Computed values

r2SCAN meta-GGA gives Fe6Sn23 (Fm-3m) a sizes of spin moments (with spin-orbit coupling, Fe) of 2.51 μB.

r2SCAN meta-GGA gives KTl2ScF6 (Fm-3m) a formation energy of -3.08 eV/atom.

HSE06 hybrid DFT gives In_Si at the TiSi(111)/Si(001) interface (impurity sheet density 1.12×10¹⁴ cm⁻²) (remark: a nearly equal site gives another shift; an idealized interface; the same calculation in r2SCAN failed its lab check) an energy relative to the main interface site (in place of Si, in the interior of Si) of 1.30 eV, an energy relative to the main interface site (in place of Si, in the third atomic layer of Si) of 0.64 eV, an energy relative to the main interface site (in place of Si, in the second atomic layer of Si) of 0.00 eV, an energy relative to the main interface site (in place of Si, in the first atomic layer of Si) of -0.01 eV and an energy relative to the main interface site (in place of Si, in the interior of TiSi) of 1.97 eV.

DFT (PBEsol) gives Ga5InP6 (R3, no. 146) an elastic constant C13 of 36.35 GPa, an elastic constant C33 of 175.6 GPa, an elastic constant C44 of 38.94 GPa, a Poisson's ratio (Hill average) of 0.254, a Vickers hardness (empirical estimate) of 7.201 GPa and a longitudinal speed of sound in a polycrystal of 5.797 km/s.

r2SCAN meta-GGA gives a sodium-on-strontium substitution (NaSr) (site 2 of 3) in FeMn2Sr3O9 (P3m1, no. 156) (1 out of 9) a substitution energy of 4.69 eV.

r2SCAN+U predicts that warwickite-type MgFeO4B has an energy above hull of 8 meV/atom and a density of 3.81 g/cm³.

r2SCAN with HSE06 band edges gives a lanthanum-on-strontium substitution (LaSr) in Cu2SrGeSe4 (Ama2, no. 40) (optimal growth conditions for forming the defect) a formation energy with Fermi level at valence band top (charge +1) of -0.16 eV and a formation energy with Fermi level at valence band top (charge -1) of 2.90 eV.

r2SCAN+U predicts that Pu3LiK4O8 (C2/m, no. 12) has a magnetisation of 0.22 T and a spin polarisation at Fermi level of 100 %.

r2SCAN meta-GGA predicts that olivine-type TmNaGeO4 has a lattice thermal conductivity along a at 300 K by the Boltzmann equation in r2SCAN of 4.22 W/(m K), a lattice thermal conductivity along b at 300 K by the Boltzmann equation in r2SCAN of 6.48 W/(m K), a lattice thermal conductivity along c at 300 K by the Boltzmann equation in r2SCAN of 4.76 W/(m K), a free path beyond which half of the heat is carried at 300 K by the Boltzmann equation in r2SCAN of 42.5 nm, a mean lattice thermal conductivity with one isotope of each element at 300 K by the Boltzmann equation in r2SCAN of 5.20 W/(m K) and a share of the heat-carrying phonons' scattering that is by four-phonon collisions at 300 K by the Boltzmann equation in r2SCAN of 4.7 %.

r2SCAN+rVV10 gives C6H3KN2O4 (Cc, no. 9) a hole mass (at 24° from [101]) of 4.2 m_e and a hole mass (along b) of 18 m_e.

r2SCAN meta-GGA predicts that BiNi5Sc12 (Immm, no. 71) has a states at Fermi level with spin-orbit coupling of 0.80 per eV per atom.

r2SCAN with HSE06's shift gives amorphous Al0.49B0.39Si0.12O0.863N0.465 (remark: a learned potential made the glass) a calculated Tauc gap of 5.179 eV and a refractive index at 633 nm of 1.758.

r2SCAN meta-GGA predicts that SnZnAg2S2Te2 (P1, no. 1) (remark: doubtful: it includes the strain energy of another functional's geometry) has an energy relative to the Fmm2 order of 64.20 meV/atom.

r2SCAN meta-GGA gives Sr3Ag2 (R-3) a resistivity rise at 300 K of 0.34 % per K, a resistivity at 77 K of 9.5 μΩ cm, a resistivity of 8nm wire along best of three axes at 300 K of 54 μΩ cm, a current weighted mean free path at 300 K of 7.8 nm, a Drude lifetime at 300 K of 19 fs and an electronic thermal conductivity by Wiedemann Franz at 300 K of 18 W/(m K).

HSE06+SOC predicts that holes in magnesium tin nitride (Pna21, no. 33) has a highest power factor over relaxation time (300 K) of 11 ×10¹⁰ W/(m K² s), a highest power factor over relaxation time (600 K) of 30 ×10¹⁰ W/(m K² s) and a highest power factor over relaxation time (900 K) of 45 ×10¹⁰ W/(m K² s).

r2SCAN meta-GGA predicts that Nb3B3C (Cmcm, no. 63) has an absorption of a small sphere in water (400 to 700 nm) of 12 μm²/μm³ and an absorption of a small sphere in water (700 to 1350 nm) of 4.1 μm²/μm³.

r2SCAN meta-GGA predicts that ZnSr2Si2 (C2/m, no. 12) has a formation energy of -0.46 eV/atom.

r2SCAN meta-GGA gives Pt7Sb (Fm-3m, no. 225) a density of 19.40 g/cm³, an energy above competing phases of 34 meV/atom, a cohesive energy of 5.39 eV/atom and a states at Fermi level of 1.17 per eV per atom.

r2SCAN meta-GGA predicts that Ti3O (Cmmm) has a permittivity at 633 nm (ε1) of 0.33 and a permittivity at 633 nm (ε2) of 25.

PET-OMat-S+D3(BJ) (machine-learned potential) gives Cd4MgS5 (I-4m2, no. 119) a volume of 24.6 Å³/atom.

r2SCAN+rVV10 gives BiCu2V (P42/mmc, no. 131) a formation energy of 0.27 eV/atom.

r2SCAN meta-GGA gives Hf2ZrNi2Pt2As4 (Pm) a plasma frequency of 1.14 eV, a rms Fermi velocity of 1.99 ×10⁵ m/s, a resistivity times mean free path of 79.2 ×10⁻¹⁶ Ω m², a lowest plasma frequency of 0.82 eV, a highest plasma frequency of 1.35 eV and a resistivity times mean free path along best axis of 59.9 ×10⁻¹⁶ Ω m².

r2SCAN+rVV10 predicts that GdSeCl (Pmmn, no. 59) has an electron effective mass of 6.10 m_e.

HSE06 hybrid DFT gives LaSbO3 (P21/m, no. 11) a calculated least direct gap of 2.36 eV, a calculated band gap with spin-orbit coupling of 2.31 eV and a calculated least direct gap with spin-orbit coupling of 2.36 eV.